Computed values

Q: What does r2SCAN give for trigonal BiGaSeO6 [#163]?
A: The shear modulus is 74.8 GPa, the Young's modulus is 194 GPa, the Poisson ratio is 0.30, the density is 6.96 g/cm³, the hydrostatic bulk modulus is 155 GPa and the universal anisotropy index is 0.81.

Q: What does r2SCAN give for FeSeS [P21/c]?
A: The field gradient Vzz (Fe) is -2.64 ×10²¹ V/m², the field gradient's asymmetry (Fe) is 0.84, the field gradient Vzz (Se) is 33.0 ×10²¹ V/m², the field gradient's asymmetry (Se) is 0.27, the field gradient Vzz (S) is 14.0 ×10²¹ V/m² and the field gradient's asymmetry (S) is 0.24.

Q: What does r2SCAN give for hexagonal ordered Hf0.5Ti0.5As(10-10) [#186] (terminated by As (out of HfTiAs), with HfTi (out of HfTiAs) and 2 As beneath)?
A: The surface energy is 1.18 J/m2.

Q: What does r2SCAN give for a neutral Va_Pt center in cubic iron platinum nitride (Fe3PtN) [#221] (Pt-rich)?
A: The unrelaxed formation energy is 2.44 eV.

Q: What does r2SCAN give for SrSc2Ni3 [P4/mmm]?
A: The elastic constant (C11) is 124 GPa, the elastic constant (C12) is 53.2 GPa, the elastic constant (C13) is 49.4 GPa, the elastic constant (C33) is 140 GPa, the elastic constant (C44) is 27.7 GPa and the elastic constant (C66) is 39.6 GPa.

Task: estimate the r2SCAN result for orthorhombic VRh2Ir intermetallic [#38].
Answer: mean Bader basin volume (V) 8.8 Å³, mean Bader basin volume (Rh) 14.5 Å³ and mean Bader basin volume (Ir) 16.3 Å³

Q: What does r2SCAN give for NaPdO(AsO4) [C2/c]?
A: The quadrupole coupling size (As) is 11.3 MHz and the highest NQR line (As) is 6.08 MHz.

Q: What does r2SCAN give for tetragonal Ba2Ag3Zn4Ga intermetallic [#115]?
A: The shear modulus is 10.4 GPa, the Young's modulus is 29.2 GPa, the Poisson ratio is 0.40, the density is 6.71 g/cm³, the hydrostatic bulk modulus is 50.7 GPa and the universal anisotropy index is 3.6.